DFT results

La5CS4 (I4/m) was studied in r2SCAN, where its elastic constant C11 equals 172 GPa, its elastic constant C12 equals 49.6 GPa, its elastic constant C13 equals 29.4 GPa, its elastic constant C33 equals 195 GPa, its elastic constant C44 equals 33.0 GPa and its elastic constant C66 equals 49.5 GPa. Within r2SCAN, LaNi₂Sb₂ (No. 129) is found to have a g(E_F) of 0.43 per eV per atom. LaS₄Sr₂Y (No. 10) was studied in r2SCAN+rVV10, where its EFG V_zz (La) equals 2.01 ×10²¹ V/m², its quadrupole asymmetry parameter for lanthanum equals 0.93, its size of the La NMR quadrupolar coupling C_Q equals 10.0 MHz, its highest pure quadrupole resonance frequency of lanthanum equals 1.94 MHz, its EFG V_zz (Y) equals 0.60 ×10²¹ V/m² and its quadrupole asymmetry parameter for yttrium equals 0.91. KNaTe (No. 62) was studied in r2SCAN+rVV10, where its K a-axis RMS displacement at 298 K equals 0.154 angstrom, its u_rms(K) along b at 298 K equals 0.154 angstrom, its rms displacement of K along c at 298 K equals 0.170 angstrom, its Na a-axis RMS displacement at 298 K equals 0.164 angstrom, its u_rms(Na) along b at 298 K equals 0.148 angstrom and its rms displacement of Na along c at 298 K equals 0.149 angstrom. Within r2SCAN, B₂BaO₆Ru (No. 167) is found to have a bulk modulus divided by modulus of rigidity of 3.57, a longitudinal wave speed c_L of 5.59 km s⁻¹, a speed of sound (transverse waves) of 2.52 km s⁻¹, a mean sound velocity v_m of 2.85 km s⁻¹, a Debye temp. of 366 K and a lower limit of lattice thermal conductivity of 1.1 W/(m·K). TiZn2 (Fd-3m) was studied in r2SCAN, where its L* value equals 79, its CIELAB a* equals 1, its color parameter b* equals 7 and its colour coordinate C* (CIELAB) equals 7. CdMg₃₀O₃₂Zn (No. 123) was studied in r2SCAN shifted to the HSE06 gap, where its optical absorption edge at 1 μm⁻¹ (direct transitions only) equals 6.13 eV, its calculated optical absorption onset relative to E_g equals 0.40 eV, its optical absorption edge at 10 μm⁻¹ (direct transitions only) equals 6.61 eV, its 589 nm absorption coefficient due to k-conserving transitions equals 0.00 per μm and its photovoltaic efficiency limit of a 0.5 μm film from direct optical transitions equals 0.0 %. Within r2SCAN, the (001) face of Ag₄In₄Sr₃ (No. 71) (top layer Ag, then 2 In) is found to have an Ag surface-atom displacement along the outward normal, referenced to the slab center of -0.36 angstrom. cubic perovskite CdCsF₃ was studied in r2SCAN, where its shortest Cd–F distance equals 2.24 angstrom and its shortest Cs–F distance equals 3.16 angstrom. Within r2SCAN, ErLiO₂ (No. 14) (for T = 600 K) is found to have a frequency at 50% cumulative lattice thermal conductivity for 100 nm grains of 67 cm^-1 and a frequency at 90% cumulative lattice thermal conductivity for 100 nm grains of 310 cm^-1. Within r2SCAN, AlAsGaP (No. 160) (remark: without LO-TO splitting) is found to have a top zone-centre optical mode of 428 cm^-1. Neutral V_{Ag} in Ag₂O₉Ti₄ (No. 12) (4i, frac. coords. 0.02 0 0.38, μ_Ag at the Ag-rich limit) was studied in r2SCAN, where its unrelaxed formation energy E_f equals 0.90 eV and its change in total magnetic moment equals 1 Bohr magnetons. Within r2SCAN+U and HSE06, B₂FeMnO₆ (No. 2) is found to have a high-frequency dielectric constant of 4.42, an ionic permittivity of 7.57, a real part of the refractive index of 2.10, a n_max − n_min of 0.212, a below-gap reflectance of 0.126 and an electronic dipole polarizability of 11.5 Å³ per formula unit. N₅Sc₄Zr (No. 71) was studied in r2SCAN, where its 3d-projected electron count per Sc site in the occupied bands equals 1.5, its occupied Sc 3d band center relative to the Fermi level equals -3.87 eV, its 4d-projected electron count per Zr site in the occupied bands equals 2.2, its occupied Zr 4d band center relative to the Fermi level equals -4.46 eV, its 2p-projected electron count per N site in the occupied bands equals 4.2 and its occupied N 2p band center relative to the Fermi level equals -4.07 eV. Within PBEsol, GaSiZr₆ (No. 200) (remark: doubtful) is found to have a bulk resistivity at room temperature of 89.5 μΩ-cm. Within r2SCAN with HSE06's shift, melt-quenched amorphous Ge₅₀Sb₈P₁₁S₃₁ (remark: a learned potential made the glass) is found to have a refractive index at 1550 nm of 4.278. Within r2SCAN and HSE06, Cr₂HgS₄ (No. 227) is found to have a frequency of the most intense IR-active phonon of 318 cm^-1, an infrared intensity I_IR of the strongest IR-active phonon of 1355 km/mol, a total infrared intensity of 1973 km/mol and a maximum polar-mode LO frequency ω_LO of 376 cm^-1. CuLuS₂ (No. 62) was studied in r2SCAN, where its frequency of the most intense IR-active phonon equals 190 cm^-1, its infrared intensity I_IR of the strongest IR-active phonon equals 475 km/mol, its total infrared intensity equals 1364 km/mol and its maximum polar-mode LO frequency ω_LO equals 372 cm^-1. MgCN2 (R-3m) (+1.5% shear strain between [11-20] and [1-100]) was studied in r2SCAN, where its lowest zone-centre optic mode frequency (negative when imaginary) equals 257.2 cm^-1, its average ε_∞ equals 3.208 and its orientationally averaged refractive index in the long-wavelength limit equals 1.791. Cl₆FeK₂Mn (No. 87) was studied in r2SCAN+U, where its effective DOS N_v (T = 300 K) equals 3.8e+20 cm^-3, its ΔE to next VB (same spin) equals 0.55 eV and its E_VBM − E_VBM(opposite spin) equals 0.94 eV. BaSrAuAl (R3m) was studied in r2SCAN+rVV10, where its d ln μ/d ln V of the magnetic moment μ equals -3.09. A neutral O vacancy (site 1 of 3) in LiMnBO3 (P-6) (36-atom cell) was studied in HSE06 (remark: not the ground state), where its avg. 1NN radial relaxation around the defect (+ outward, − inward) equals -0.230 angstrom and its maximum atomic displacement in the host lattice equals 0.321 angstrom. The (101̄1) face of Eu₂O₂S (No. 164) (8.9 Å slab) was studied in r2SCAN, where its electronic density of states near the Fermi level (within about 0.2 eV) equals 0.641 states/eV per atom, its spin polarisation in the vicinity of the Fermi level equals 99.97 % and its largest atomic spin magnetic moment equals 6.169 Bohr magnetons. SrCr2(P2O7)2 (P-1) was studied in r2SCAN+U, where its fully spin-polarised energy range at the top of the valence band equals 1.06 eV and its spin splitting between the conduction band edges equals 1.07 eV.